DFT results

HfFeAl (P-62m); r2SCAN meta-GGA; conventional cell volume: 142.7 Å³; number of atoms in the cell: 9
Cs2TlTaSe4 (I-42m); MACE-MPA-0+D3(BJ) (machine-learned potential); conventional cell volume: 562.5 Å³; number of formula units Z: 2
Nb₅Cu₃ (P4/mmm); BEEF-vdW; unit cell volume (Z = 1): 128.5 Å³
C₁₆H₂₂Br₆F₂N₂Si (P-1); BEEF-vdW; unit cell volume: 645.5 Å³; number of formula units Z: 1
C₁₆H₄₈Ge₄Al₂P₂ (P-1); HSE06+D3; cell volume: 728.0 Å³; number of atoms in the cell: 72; volume per atom: 10.11 Å³
CrFeSi (F-43m); SevenNet-0 (machine-learned potential); cell volume (Z = 4): 158.0 Å³; volume per atom: 13.17 Å³
Sc3InS3Se3 (R3m); DFT-LDA; conventional cell volume (hexagonal axes): 653.6 Å³; number of formula units Z: 3
Ca₃CuFe₂O₇ (Pmc2₁); r2SCAN+U; volume of the unit cell (Z = 2): 311.5 Å³
NbSeCl (R3m); r2SCAN+D4; unit cell volume (hexagonal axes, Z = 12): 806.0 Å³
V₆CrGa (Pm-3); MACE-MPA-0 (machine-learned potential); conventional cell volume (Z = 1): 105.1 Å³
Ce3MnBi5 (P63/mcm); r2SCAN+rVV10; conventional cell volume (18 atoms): 516.1 Å³
ordered InP₀.₅As₀.₅ (P3m1); SevenNet-l3i5 (machine-learned potential); unit cell volume (4 atoms): 112.2 Å³; volume per atom: 28.05 Å³
GdAu (Cmcm); r2SCAN meta-GGA; unit cell volume: 195.8 Å³; number of atoms in the cell: 8
AlInB2PAs3 (Cm); DFT (PBEsol); cell volume: 292.1 Å³; number of formula units Z: 2
cubic NiS₂; r2SCAN meta-GGA; cell volume (12 atoms): 184.8 Å³
PbCdTe2 (P4/mmm); r2SCAN meta-GGA; unit cell volume: 235.2 Å³; number of atoms in the cell: 8; volume per atom: 29.40 Å³
CaHgO2 (R-3m); r2SCAN+rVV10; cell volume (hexagonal axes): 203.4 Å³; number of formula units Z: 3; volume per atom: 16.95 Å³
AlB2-type ThSi₂; OFR2; cell volume (Z = 1): 60.36 Å³
rock-salt ZrN (Fm-3m); DFT-LDA; unit cell volume: 93.01 Å³; number of atoms in the cell: 8
GaAl₂As₃ (P3m1); DFT (PBEsol); unit-cell volume (Z = 1): 137.2 Å³; volume per atom: 22.86 Å³
GeSi₅ (P2/c); HSE06 hybrid DFT; volume of the conventional unit cell: 246.2 Å³; number of atoms in the cell: 12
Na2Bi4O7 (C2/c); r2SCAN meta-GGA; volume of the conventional unit cell: 999.4 Å³; number of atoms in the cell: 52
Au₃In (P6₃/mmc); PET-MAD-S 1.6 (machine-learned potential); cell volume V (8 atoms): 149.0 Å³
Ca₂Ir₃Ga (R-3m); r2SCAN meta-GGA; unit-cell volume (hexagonal axes, 18 atoms): 319.7 Å³
La₃BeTiS₇ (P6₃); r2SCAN meta-GGA; cell volume V (Z = 2): 539.0 Å³
dwornikite (NiSO₄·H₂O); revPBE+D3 (remark: D3 may have made this false); unit cell volume (Z = 4): 351.4 Å³
LiGe₃N₄ (Pca2₁); r2SCAN+rVV10; conventional cell volume (64 atoms): 746.2 Å³; volume per atom: 11.66 Å³
CoPt2Cu3 (Pmmm); EAM (force field); unit cell volume (Z = 1): 73.75 Å³
Hg₂Zn₃S₂Se₃ (R3m); HSE06 hybrid DFT; cell volume (hexagonal axes): 727.3 Å³; number of atoms in the cell: 30; volume per atom: 24.24 Å³
LaO(NO₃) (P-62m); r2SCAN meta-GGA; unit cell volume (18 atoms): 236.2 Å³
TeSe₂ (R-3m); optPBE-vdW; cell volume V (hexagonal axes, Z = 3): 266.0 Å³
Ti₄CrGe₃ (P-31m); r2SCAN meta-GGA; cell volume V (16 atoms): 245.4 Å³